Calculated properties

ScTeSe4 (space group C2/m) | r2SCAN+rVV10 | volume: 25.8 Å³ per atom
lead tungsten oxide (PbWO$_3$) (space group Pm-3m) | TPSS | volume: 12.9 Å³ per atom